DFT results

- Cu8 Sb1 in I4/mmm: r²SCAN unit cell volume (Z = 2) 228.4 Å³
- ordered Cd0.5Mg0.5Se in P3m1: DFT-LDA unit cell volume (4 atoms) 105.3 Å³
- Ag2 I2 Sn1 Te1 in R3m: r²SCAN unit cell volume (hexagonal axes, 18 atoms) 625.9 Å³
- Al6 Ti3 Zn1 in Cmmm: r²SCAN unit cell volume 308.8 Å³, number of formula units Z 2